Calculated properties

Bi₂MoO₅Br₂ (space group Amm2); optB86b-vdW; magnetic moment per formula unit 0.00 μB
K3YIr2O9 (space group P-3m1); HSE06; magnetic moment per formula unit 0.00 μB
Mg₂WSe₄ (space group P2₁/m); r2SCAN+rVV10; magnetic moment per formula unit 0.00 μB
MnIrSe₄ (space group P2/m); r2SCAN+rVV10; magnetic moment per formula unit 0.00 μB